DFT results

DFT-PBEsol gives intermetallic Ti5NbRh2 in P-4m2 (remark: without LO-TO splitting) a highest Γ-point phonon frequency of 316 cm⁻¹.